Calculated properties

Calculations on AgTeI3 (P1) with r2SCAN+rVV10 yield a unit-cell volume (Z = 2) of 384.5 Å³.
Calculations on Cs₂TiBrI₅ (#107) with PET-OMAD-S (machine-learned potential) yield a cell volume V of 707.5 Å³ and a number of atoms in the cell of 18.